compound & space group & functional & remark & K/G & longitudinal sound velocity [km s⁻¹] & shear-wave speed cs [km s⁻¹] & average elastic wave velocity vm [km s⁻¹] & Debye temperature θD [K] & theoretical minimum κL [W/m-K] \\
\hline
Ce2Ni2In & P4/mbm & r2SCAN meta-GGA & metallic, and in good metals electrons carry most of the heat & 2.73 & 4.01 & 1.99 & 2.23 & 244 & 0.60 \\
V2RhPd3 & Pmm2 & r2SCAN meta-GGA & metallic, and in good metals electrons carry most of the heat & 2.47 & 5.37 & 2.75 & 3.09 & 380 & 1.0 \\
Pd2GeO6 & Pnnm & r2SCAN meta-GGA & - & 1.87 & 6.77 & 3.78 & 4.21 & 574 & 1.7 \\
Mg2FeAsO6 & R3 & r2SCAN+U & - & 1.85 & 8.29 & 4.65 & 5.17 & 720 & 2.1 \\
VFe3 & Fm-3m & r2SCAN meta-GGA & metallic, and in good metals electrons carry most of the heat & 1.73 & 6.03 & 3.44 & 3.83 & 496 & 1.4 \\